Simulation summary

## Ga2Al6N4Sb3As (Cm)
PBEsol results
unit cell volume: 579.2 Å³
number of formula units Z: 2

## ZrP2 (No. 191)
r2SCAN results
unit cell volume (Z = 1): 49.15 Å³
volume per atom: 16.38 Å³

## Cs8Hf4AsF21 (No. 6)
r2SCAN results
unit cell volume: 725.9 Å³
number of atoms in the cell: 34

## Cu2ZnSnSe4 (No. 121)
r2SCAN results
unit cell volume (Z = 2): 369.6 Å³
volume per atom: 23.10 Å³

## CoFe (No. 11)
PET-OMat-S (machine-learned potential) results
unit cell volume: 45.57 Å³
number of formula units Z: 2

## CaAuZn2Si (No. 107)
optB88-vdW results
unit cell volume: 191.0 Å³
number of atoms in the cell: 10

## purple gold (AuAl2)
r2SCAN results
unit cell volume: 216.5 Å³
number of formula units Z: 4

## Sc4CSn2 (No. 139)
r2SCAN results
unit cell volume: 296.1 Å³
number of atoms in the cell: 14
volume per atom: 21.15 Å³

## BeZnPb2Sb2As2 (No. 1)
PET-MAD-S 1.6 (machine-learned potential) results
unit cell volume: 222.6 Å³
number of formula units Z: 1

## HfO2 (No. 137)
PET-OMAD-S (machine-learned potential) results
unit cell volume: 65.19 Å³
number of atoms in the cell: 6
volume per atom: 10.86 Å³

## Ti4IrCu (P4/mmm)
optB88-vdW results
unit cell volume (Z = 1): 92.68 Å³

## TaVGe (No. 129)
HSE06 results
unit cell volume: 90.49 Å³
number of atoms in the cell: 6

## Al2Te2Se (No. 109)
r2SCAN results
unit cell volume (20 atoms): 698.4 Å³
volume per atom: 34.92 Å³

## InGa4AlP6 (No. 156)
PBE results
unit cell volume: 261.0 Å³
number of atoms in the cell: 12
volume per atom: 21.75 Å³

## AgLaO2 (No. 166)
PBE+D3 results
unit cell volume (hexagonal axes, Z = 3): 191.5 Å³

## VCo2PdSi2 (No. 11)
SevenNet-l3i5 (machine-learned potential) results
unit cell volume: 149.0 Å³
number of formula units Z: 2
volume per atom: 12.42 Å³

## ZnAl2SiP4 (No. 121)
MACE-MPA-0+D3(BJ) (machine-learned potential) results
unit cell volume (16 atoms): 315.1 Å³

## NiCuSn3 (No. 156)
BLYP results
unit cell volume: 113.6 Å³
number of formula units Z: 1

## Tl3AsSe3 (R3m)
LDA results
unit cell volume (hexagonal axes): 556.6 Å³
number of formula units Z: 3

## AgGaSeTe (No. 99)
PBEsol results
unit cell volume (4 atoms): 85.63 Å³

## MgCd4Se5 (No. 160)
PET-OMat-S (machine-learned potential) results
unit cell volume (hexagonal axes): 878.8 Å³
number of formula units Z: 3

## Hf2TiS3Se3 (No. 156)
optPBE-vdW results
unit cell volume: 213.4 Å³
number of atoms in the cell: 9
volume per atom: 23.71 Å³

## CuAg5GaSn (Amm2)
PBEsol results
unit cell volume: 266.3 Å³
number of formula units Z: 2

## Ni4Al (No. 74)
r2SCAN results
unit cell volume (20 atoms): 220.2 Å³
volume per atom: 11.01 Å³